Task: estimate the r²SCAN+rVV10 result for monoclinic CaBiO2Cl (P21/m).
Answer: conventional cell volume (10 atoms) 184.1 Å³